According to DFT (r2SCAN), FNa5O16Si4Sm4 in I-4 (remark: signs depend on the cell's orientation) has a piezoelectric modulus d14 of -1.0 pC/N, a piezoelectric modulus d15 of -0.4 pC/N, a piezoelectric modulus d31 of -2.1 pC/N and a piezoelectric modulus d36 of -6.1 pC/N.
At the r²SCAN+rVV10 level, amorphous Hf–Al–Si–Zr–O–N (28.6 at.% Hf, 5.3 at.% Al, 1.9 at.% Si, 1.9 at.% Zr, 41.8 at.% O and 20.6 at.% N) (remark: a learned potential made the glass) shows a mean Born effective charge of aluminum of 3.09 e, a mean Born effective charge of hafnium of 4.86 e, a mean Born effective charge of nitrogen of -3.12 e, a mean Born effective charge of oxygen of -2.57 e, a mean Born effective charge of silicon of 3.62 e and a mean Born effective charge of zirconium of 4.94 e.
At the r²SCAN+U level, Ag2Br9NpRb3 in P-3m1 shows a distance between the nearest silver and bromine atoms of 2.72 Å, a distance between the nearest neptunium and bromine atoms of 2.77 Å and a distance between the nearest rubidium and bromine atoms of 3.50 Å.
At the r²SCAN+rVV10 level, C28H26Mn2N4O10 in P-1 shows a calculated direct gap E_g^dir of 1.28 eV.